P4/mmm FePt(101) on Pmn21 Te2SO7(110) was studied in r2SCAN+rVV10, where its shortest nearest-neighbor distance across the interface equals 1.84 angstrom and its interface dipole Δ equals -0.97 eV.